Within r2SCAN meta-GGA, intermetallic Ta11Ru [Immm] is found to have an average volume per atom of 18 Å³ per atom. Within GGA-PBEsol, Al3PAsSb [C222] (-2% uniaxial strain along [010]) is found to have an average volume per atom of 24 Å³ per atom.